Simulation summary

In$_2$SbSe$_5$ (Pm, No. 6) | r2SCAN+rVV10 | cell volume: 889.6 Å³ | number of formula units Z: 4 | volume per atom: 27.80 Å³